First-principles data

| Compound | Symmetry | System | Theory | E_opt (lowest bright exciton, band gap from HSE06) [eV] |
|---|---|---|---|---|
| ScAlO₃ perovskite | Pnma | gap: HSE06 | the Bethe-Salpeter equation (on r2SCAN's bands, from HSE06's gap) | 5.97 |